crystal	symmetry	functional	αL (directional avg., 300 K, ML potential) [ppm/°C]	MLIP-predicted mean CLTE, 300 K to 1000 K [ppm/°C]	mean Grüneisen constant at 300 K using a machine-learned force field	thermal pressure coefficient at 300 K from a machine-learning potential [MPa/K]	linear thermal expansion coefficient along the a axis at 300 K from a machine-learning potential [ppm/°C]	b-axis CTE at 300 K (ML potential) [ppm/°C]
Cs2SrVF6	Fm-3m, No. 225	a learned potential, quasi-harmonic to first order, on a structure that the potential relaxed and DFT didn't	15.0	16.2	1.26	2.64	15.0	15.0